First-principles data

| Compound | Space group | Functional | Net magnetic moment [μB/formula unit] |
|---|---|---|---|
| Sr2Ca3Ge3 | Fmmm | DFT-r2SCAN | 0.00 |